Calculated properties

1. SrAu6In4 (space group P-6): DFT-r2SCAN colour CIELAB (L*) 86, colour CIELAB (a*) 2, colour CIELAB (b*) 6, colour CIELAB (C*) 6
2. MgGdPtGe2 (space group I-4m2): DFT-HSE06 elastic constant C13 72.72 GPa, elastic constant C33 191.5 GPa, elastic constant C44 69.83 GPa, largest spin moment on one atom 7.097 μB, Poisson's ratio (Hill average) 0.263, longitudinal speed of sound in a polycrystal 4.470 km/s
3. CaHgSn (space group P63mc), (11-20) surface, 9.6 Å slab: r2SCAN+SOC surface ionization energy 3.56 eV
4. ZrTiAuN (space group Cmcm): DFT-r2SCAN resistivity times mean free path along worst axis 35.7 ×10⁻¹⁶ Ω m²
5. Cr3Pt12Al (space group P4/mmm): DFT-HSE06 magnetic moment 0.52 μB per atom
6. Y2AgF8 (space group C2/m), on the lattice of La2AgF8: DFT-r2SCAN lowest optical phonon at the zone centre (negative if imaginary) 67.13 cm⁻¹
7. Ca3Ag4Bi4 (space group Immm): r2SCAN+rVV10 states at the Fermi level 0.22 per eV per atom
8. Rb3NbSeTe3 (space group R3m), -1.2% (0001) biaxial strain: DFT-PBEsol (remark: doubtful) mean electronic relative permittivity 5.302, long-wavelength refractive index (mean over directions) 2.303
9. Ti8Ir2Ga (space group C2/m): DFT-r2SCAN mean Bader basin volume (Ti) 12.7 Å³, mean Bader basin volume (Ir) 25.3 Å³, mean Bader basin volume (Ga) 21.9 Å³
10. SnGeS2Se2 (space group P21/m), In substituting for Sn, 1 in 4: rVV10 (remark: doubtful: the moment doesn't fit the electron count, so bands are partly filled on this k-mesh) calculated gap between filled and empty levels 0.000 eV
11. Pd4Cu2B (space group C2/m): DFT-r2SCAN interband ε2 (3 eV) 8.6, interband ε2 (5 eV) 5.7
12. Pt3Au2Ga2 (space group R-3m): DFT-r2SCAN nearest neighbours (Pt–Ga) 2.50 Å, nearest neighbours (Pt–Au) 2.81 Å